Computed values

| compound | space group | theory | interband ε$_2$ at 3 eV | interband ε$_2$ at 5 eV |
|---|---|---|---|---|
| Y4Bi3Te | I4/mmm | r2SCAN+rVV10 | 12 | 9.3 |